Computed values

PET-OMat-S (machine-learned potential) gives BaSrBiSbO<sub>6</sub> (R3) a unit cell volume (hexagonal axes) of 474.3 Å³, a number of atoms in the cell of 30 and a volume per atom of 15.81 Å³.